Computed values

| crystal | space group | method | volume-specific absorption cross-section σ_abs/V of a small sphere in H₂O (400–700 nm) [μm²/μm³] | volume-specific absorption cross-section σ_abs/V of a small sphere in H₂O (700–1350 nm) [μm²/μm³] |
|---|---|---|---|---|
| RuMoV2 | #225 | r²SCAN | 7.4 | 3.1 |
| Zn3Rh | #59 | r²SCAN | 20 | 5.8 |
| PdSmSb2 | #129 | r²SCAN | 20 | 5.4 |
| D022-Al3Sc | - | r²SCAN | 10 | 7.0 |
| AlIr4 | #87 | r²SCAN | 7.4 | 2.3 |
| Ti3AgS6 | #148 | r²SCAN | 15 | 5.1 |
| FeSi-type AlPt | - | r²SCAN | 13 | 2.9 |
| Ga2Zn3Ca2 | #12 | r²SCAN | 17 | 4.7 |